Calculated properties

VCrNiPt [Pmmm, no. 47] by DFT (r2SCAN) => total magnetic moment 1.5 μB/formula unit
Hf4TaN4H [I4/m] by DFT-PBEsol => magnetic moment per formula unit 0.00 μB
Zr3CO4 [Cmcm] by r²SCAN+rVV10 => magnetic moment per formula unit 0.00 μB
RaSr2WO6 [R3m, no. 160] by DFT (r2SCAN) => net magnetic moment 0.00 μB per formula unit
FeRhSi2 [P4/mmm] by SCAN (remark: another spin order may be lower) => total magnetic moment per formula unit 1.15 μB
SmY2O4Cl [P4/mmm] by DFT (r2SCAN) (remark: another spin order may be lower) => total magnetic moment 5.00 μB/formula unit
CaMn3O6 [R3, no. 146] by r²SCAN+U => M_tot per f.u. 5.0 Bohr magnetons
FeCoPt [Imm2, no. 44] by DFT-PBEsol => magnetic moment 4.72 μB/formula unit
Sr4MoO6 [C2/c] by r²SCAN+U => total spin moment 0.00 μB per formula unit
CoAl3O6 [Pc, no. 7] by DFT (r2SCAN) => total magnetic moment per formula unit 0.00 μB
Ag2InGaTe4 [I-4] by DFT (r2SCAN) => M_tot per f.u. 0.00 Bohr magnetons
joséite-B (Bi4Te2S) by DFT-PBE => total magnetic moment per formula unit 0.00 μB